First-principles data

Calculations on K2Pb(SO4)2 (R-3m) with DFT-HSE06 yield a net moment of 0.00 μB/formula unit.
Calculations on CuTiS2 (Pmn21, no. 31) with r²SCAN+rVV10 (remark: the magnetic order is undecided) yield a net moment of 0.00 μB/formula unit.
Calculations on PtRh2O4 (P21/c, no. 14) with DFT-r2SCAN yield a net moment of 0.00 μB/formula unit.
Calculations on NaLiIn2Po4 (I-4, no. 82) with r²SCAN+rVV10 yield a net moment of 0.00 μB/formula unit.
Calculations on GeTa2O7 (C2/c) with r²SCAN+rVV10 yield a net moment of 0.00 μB/formula unit.
With r²SCANh, we obtain for YBi16Sc15O48 (R3, no. 146) a net moment of 0.00 μB/formula unit.
With DFT-r2SCAN, we obtain for Tl2Fe3S4 (Ibam, no. 72) a net moment of 0.00 μB/formula unit.
With DFT-r2SCAN, we obtain for ZrTi3N4 (Cmmm, no. 65) a net moment of 0.00 μB/formula unit.